Simulation summary

[r2SCAN meta-GGA] Ga3PdEr2 in No. 8: r2SCAN electron-phonon resistivity at 300 K in the lowest-resistivity direction, including any SOC correction = 33.68 uOhm cm
[r2SCAN meta-GGA] MgZr3N4 in Pm-3m, spin-orbit: if heavy: r2SCAN electron-phonon resistivity at 300 K in the lowest-resistivity direction, including any SOC correction = 16.82 uOhm cm, resistivity anisotropy ρ_max/ρ_min (r2SCAN, with any spin-orbit correction) = 1.00, electrical resistivity due to phonon scattering at 77 K in the Ziman approximation, using r2SCAN with any correction for spin-orbit interaction = 1.33 uOhm cm, temperature coefficient of the phonon-limited resistivity at 300 K (r2SCAN, with any spin-orbit correction) = 0.447 % per K, r2SCAN Drude scattering time τ of electrons at 300 K, including any SOC correction = 7.3 fs, plasma frequency (r2SCAN, with any SOC correction) = 6.32 eV
[r2SCAN meta-GGA] Laves phase Cu3Mg2Si: r2SCAN electron-phonon resistivity at 300 K in the lowest-resistivity direction, including any SOC correction = 4.42 uOhm cm
[the Boltzmann equation for a metal (on r2SCAN's electron-phonon coupling, with PBEsol's spin-orbit correction)] Rb3Au3Zn4 in P-3m1, spin-orbit: if heavy: r2SCAN electron-phonon resistivity at 300 K in the lowest-resistivity direction, including any SOC correction = 16.16 uOhm cm, resistivity anisotropy ρ_max/ρ_min (r2SCAN, with any spin-orbit correction) = 98.85, r2SCAN Drude scattering time τ of electrons at 300 K, including any SOC correction = 10.6 fs, r2SCAN resistivity of a square wire of width 8 nm at 300 K, including any spin-orbit correction = 27.3 uOhm cm